First-principles data

r2SCAN+U run on K18Ni10Sn11O40 (P1, No. 1) finished: formation energy ΔEcp relative to the most competing phases = 28 meV per atom
r2SCAN meta-GGA run on CsAu2In2 (C2/m, No. 12) (remark: with spin-orbit coupling) finished: formation energy ΔEcp relative to the most competing phases = 41 meV per atom
r2SCAN meta-GGA run on Pb4Ru4O13 (F-43m) finished: formation energy ΔEcp relative to the most competing phases = -39 meV per atom, density of states at the Fermi level = 0.27 per eV per atom
r2SCAN+U run on V7SiO20 (P-1, No. 2) finished: formation energy ΔEcp relative to the most competing phases = 79 meV per atom
r2SCAN meta-GGA run on YAlGeO5 (Pbam, No. 55) finished: formation energy ΔEcp relative to the most competing phases = 16 meV per atom, crystal binding energy relative to isolated atoms = 6.22 eV atom⁻¹
r2SCAN+rVV10 run on Sc4Au3Al (R-3m, No. 166) (remark: with spin-orbit coupling) finished: formation energy ΔEcp relative to the most competing phases = 34 meV per atom